Calculations on BaAg₃Sn₂ (C2/m) with r2SCAN yield an imaginary dielectric function ε2 (interband only) at 3 eV of 11 and an imaginary dielectric function ε2 (interband only) at 5 eV of 5.3.

Calculations on YMg₃Au₄ (P4/mmm) with r2SCAN yield an imaginary dielectric function ε2 (interband only) at 0.5 eV of 95, an imaginary dielectric function ε2 (interband only) at 0.75 eV of 40, an imaginary dielectric function ε2 (interband only) at 1 eV of 27, an imaginary dielectric function ε2 (interband only) at 1.25 eV of 21, an imaginary dielectric function ε2 (interband only) at 1.5 eV of 20 and an imaginary dielectric function ε2 (interband only) at 2 eV of 8.3.